Rb2CeScS4 (P2/m) by r²SCAN+rVV10 → on-site magnetic moment m_Ce 0.98 μB
Ba3GaPu2O9 (P-3m1) by r2SCAN meta-GGA → on-site magnetic moment m_Pu 3.16 μB
C22H34CoN2O20Zn (P-1) by r²SCAN+U+rVV10 → on-site magnetic moment m_Co 2.61 μB
Ba2CuZnCr2F14 (C2/c) by r²SCAN+U → on-site magnetic moment m_Cu -0.77 μB, on-site magnetic moment m_Cr 2.39 μB
FrNpTe2 (P63/mmc) by r²SCAN+rVV10 → on-site magnetic moment m_Np 3.86 μB, on-site magnetic moment m_Te -0.05 μB
Mn2FeRh (I-4m2) by r2SCAN meta-GGA → on-site magnetic moment m_Fe 3.08 μB, on-site magnetic moment m_Rh 0.35 μB
VNiPt (Pmmm) by r2SCAN meta-GGA → on-site magnetic moment m_Ni 0.08 μB
Cs2AgCl2F2 (Cmce) by r²SCAN+rVV10 → on-site magnetic moment m_Ag 0.47 μB, on-site magnetic moment m_Cl 0.11 μB, on-site magnetic moment m_F 0.12 μB